According to r2SCAN with HSE06 band edges, the Ag self-interstitial in AgCu3O2 [R-3m, no. 166] has a (+1/0) defect level above the top of the valence band of 1.61 eV and a (+1/0) defect level below the bottom of the conduction band of 0.34 eV.
At the r2SCAN and r2SCAN+rVV10 level, ordered CdSe0.5S0.5 [P3m1, no. 156] (remark: signs depend on the cell's orientation) shows a r33^el of 2.50 pm/V, a r13^el of -0.89 pm/V, a r51^el of -0.88 pm/V and a r22^el of 0.41 pm/V.
According to r2SCAN+SOC, ordered CaIn0.5Ga0.5As [P4mm, no. 99] (P = 3 GPa) has a DOS near E_F (about ±0.2 eV) of 0.264 states/eV per atom.
At the r2SCAN+rVV10 level, YCF7 [P2_1, no. 4] shows a density of 3.32 g/cm³, an energy above the lowest-energy combination of other phases of 53 meV per atom and an E_coh of 5.13 eV atom⁻¹.
At the DFT-r2SCAN level, Sr6ZnTc2O12 [C2/m] shows an E above hull of 0.0 meV per atom, an E_coh of 5.35 eV atom⁻¹ and a density of 5.57 g/cm³.
At the r2SCAN+rVV10 level, Sr5CaBr12 [C2/m, no. 12] shows a m_e* of 0.36 m_0.
According to DFT-r2SCAN, the (11-20) face of YRu3B2 [P6/mmm, no. 191] (YRuB2 termination above 2 Ru) has an electron work function of 3.8 eV.
According to r2SCAN+U+rVV10 and HSE06, nickel perrhenate [C2/m, no. 12] has an electronic contribution to the dielectric constant of 3.27, an ε_ion of 1.65, an optical index n of 1.81, an optical birefringence of 0.077, a below-bandgap Fresnel reflectance of 0.083 and an electronic part of the polarisability (α_el) of 16.1 Å³ per formula unit.
At the DFT-r2SCAN level, CuSbSF2 [Cmcm] shows a formation enthalpy of -1.4 eV atom⁻¹.
According to r2SCAN+rVV10, La4InSb2 [I-42d, no. 122] has a normalized volume derivative of the magnetic moment, (V/M)(dM/dV) of 9.13 and a K of 52.3 GPa.
According to SCAN+rVV10, Sc2GeSb2Te7 [P-3m1, no. 164] has a m_e* of 0.68 m_0.
At the DFT-r2SCAN level, NiAuAs4 [P2_1/c, no. 14] shows a volume per atom of 18 Å³ per atom.
At the r2SCAN+rVV10 level, sodium tetrafluoroantimonate [P2_1/c, no. 14] shows a Sb 5s orbital occupancy per atom of 1.6, a centre of gravity of the occupied Sb 5s states with respect to the top of the valence band of -5.16 eV, a Sb 5p orbital occupancy per atom of 1.2, a centre of gravity of the occupied Sb 5p states with respect to the top of the valence band of -3.72 eV, a F 2p orbital occupancy per atom of 5.6 and a centre of gravity of the occupied F 2p states with respect to the top of the valence band of -3.31 eV.
At the DFT-r2SCAN level, Cu8In3Sn [R3m] shows a mean Bader effective charge Q_B of Cu of -0.18 e, a mean Bader effective charge Q_B of In of 0.42 e and a mean Bader effective charge Q_B of Sn of 0.22 e.
At the DFT (LDA) level, ordered In0.5Al0.5MoO4 [P-3m1, no. 164] (+1% (0001) biaxial strain) shows an average ε_∞ of 3.633, a mean long-wavelength refractive index of 1.906 and a signed birefringence (n_ε − n_ω) of -0.095.
At the r2SCAN+SOC level, Mg6S5Se [P-3m1, no. 164] shows a m_e* of 0.34 m_0.
At the SCAN level, TaW3GeSi7 [P4mm, no. 99] (remark: doubtful: it includes the strain energy of another functional's geometry) shows a formation enthalpy of -0.2 eV atom⁻¹.
According to r2SCAN+rVV10 with HSE06 band edges, Sn on Bi's site in bismuthinite (Bi2S3) [Pnma] (site 4c at 0.01 0.25 0.17) (remark: further charges may be stable) has a (+1/-1) defect level above the top of the valence band of 0.99 eV and a (+1/-1) defect level below the bottom of the conduction band of 1.00 eV.
According to r2SCAN+rVV10, the BaGeF6(01-12)/Sr2SnS4(010) interface has a W_sep of 0.51 J/m^2, a minimum interfacial distance of 2.48 Å and an interface dipole Δ of 0.36 eV.
At the DFT-r2SCAN level, La2AuSn3 [Fmmm, no. 69] shows a mean Bader effective charge Q_B of La of 1.48 e, a mean Bader effective charge Q_B of Au of -1.18 e and a mean Bader effective charge Q_B of Sn of -0.60 e.
According to DFT-r2SCAN, the (10-1) surface of La2Cu2P3 [C2/m] (ending in CuP over La) has an electron work function of 4.2 eV.
At the DFT-r2SCAN level, the (20-1) surface of FeV2S4 [C2/m] (ending in S over VS) shows an electron work function of 5.1 eV.
According to r2SCAN+rVV10, C4H10DyN3O12 [P-1, no. 2] (remark: 4f levels left out) has an E above hull of 349 meV per atom and a density of 2.68 g/cm³.
According to DFT-r2SCAN, the (10-11) surface of C14 Laves phase NbFe2 [P63/mmc] (ending in half a plane of Nb over Nb and Fe) has an electron work function of 4.0 eV.